Crystal & Space group & Case & Functional & Surface energy σ [J/m²] \\
\hline
CaIn$_2$Ge$_2$ (11$\bar{2}$0) surface & P$\bar{3}$m1, trigonal & 8.9 Å film & GGA-PBEsol & 0.7 \\
niobium monophosphide (NbP) & I4$_1$md, tetragonal & (114) facet & r²SCAN & 2.5 \\
Mg$_2$RhCu$_3$ (01$\bar{1}$2) surface & R$\bar{3}$m, rhombohedral & - & r²SCAN+rVV10 & 1.7 \\
AgAlP$_2$S$_6$ (001) surface & C2, monoclinic & terminated by 3 S over P & r²SCAN+rVV10 & 0.1 \\
beryllium monosulfide (BeS) & Cc, monoclinic & (010) facet & r²SCAN & 0.5 \\
C$_6$H$_4$O$_4$N$_2$·H$_2$O (01$\bar{1}$) surface & P$\bar{1}$, triclinic & - & r²SCAN+rVV10 & 0.2 \\
pretulite (scandium(III) phosphate) & - & (310) facet & r²SCAN & 0.9 \\
InMoO$_4$ (001) surface & P2$_1$/c, monoclinic & terminated by O over O and Mo & r²SCAN+U & 0.9 \\